{"formula": "C10H18CaCl2F2N2O4", "sg": "P21", "xc": "r²SCAN+rVV10", "unit cell volume (78 atoms) [Å³]": 833.8}
{"formula": "TiRuTe", "sg": "F-43m", "xc": "PET-MAD-S 1.6 (machine-learned potential)", "cell volume V (Z = 4) [Å³]": 227.7}
{"formula": "rhombohedral GeTe", "xc": "r²SCAN+rVV10, at 300 K with vibrations", "volume of the unit cell (hexagonal axes, 6 atoms) [Å³]": 165.1}
{"formula": "TlAu3O2", "sg": "P-3m1", "xc": "PBEsol", "unit cell volume (6 atoms) [Å³]": 117.4}
{"formula": "YNi2", "sg": "Fd-3m", "xc": "r2SCAN", "unit cell volume (Z = 8) [Å³]": 361.9}
{"formula": "WAl2", "sg": "Fm-3m", "xc": "HSE06", "volume of the unit cell (12 atoms) [Å³]": 228.5}
{"formula": "Zn3SSe2", "sg": "P3m1", "xc": "r2SCAN", "cell volume V (Z = 1) [Å³]": 129.9}
{"formula": "HfSn3O8", "sg": "P-4m2", "xc": "revPBE", "conventional cell volume [Å³]": 146.1, "number of formula units Z": 1}
{"formula": "Sb2S3", "sg": "P21/m", "xc": "r²SCAN+rVV10", "unit cell volume [Å³]": 741.3, "number of atoms in the cell": 30}
{"formula": "Li4TaNb3O12", "sg": "R3", "xc": "MACE-MPA-0 (machine-learned potential)", "conventional cell volume (hexagonal axes) [Å³]": 664.0, "number of formula units Z": 3}
{"formula": "Sc2CuAg", "sg": "P4/mmm", "xc": "r2SCAN", "unit cell volume [Å³]": 73.64, "number of formula units Z": 1}
{"formula": "Zr2AuZn", "sg": "P4/mmm", "xc": "TPSS", "cell volume V [Å³]": 75.26, "number of atoms in the cell": 4, "volume per atom [Å³]": 18.81}
{"formula": "ScCo3P2", "sg": "C2/m", "xc": "r2SCAN", "cell volume V (Z = 6) [Å³]": 433.4}
{"formula": "CaRuO4", "sg": "P-1", "xc": "r2SCAN", "unit cell volume (12 atoms) [Å³]": 153.2, "volume per atom [Å³]": 12.77}
{"formula": "TmCd", "sg": "Pm-3m", "xc": "PBE+D3+U", "conventional cell volume [Å³]": 52.17, "number of formula units Z": 1}
{"formula": "PbZnSSe", "sg": "P4/mmm", "xc": "PBEsol", "cell volume V (4 atoms) [Å³]": 89.25}
{"formula": "PdPt3", "sg": "P63/mmc", "xc": "r2SCAN", "conventional cell volume (Z = 2) [Å³]": 122.1}
{"formula": "TmPd5As", "sg": "P4/mmm", "xc": "r2SCAN", "unit cell volume (7 atoms) [Å³]": 116.0}
{"formula": "CrB-type SrGe", "xc": "r²SCAN+rVV10", "unit cell volume [Å³]": 227.1, "number of formula units Z": 4}
{"formula": "Bi2TlO4F", "sg": "C2/m", "xc": "SevenNet-0 (machine-learned potential)", "unit-cell volume [Å³]": 241.3, "number of formula units Z": 2}
{"formula": "Cs2Pb2Cl3I3", "sg": "P-4m2", "xc": "PBE", "unit-cell volume [Å³]": 461.3, "number of formula units Z": 1}
{"formula": "Cu2IrGa", "sg": "P4/mmm", "xc": "r2SCAN", "unit cell volume (Z = 1) [Å³]": 51.20, "volume per atom [Å³]": 12.80}
{"formula": "Ni4GeSi", "sg": "P4/mmm", "xc": "MS0", "cell volume V [Å³]": 74.74, "number of atoms in the cell": 6}
{"formula": "TiSn3S6Se2", "sg": "R-3m", "xc": "PBEsol", "volume of the unit cell (hexagonal axes) [Å³]": 833.6, "number of atoms in the cell": 36, "volume per atom [Å³]": 23.15}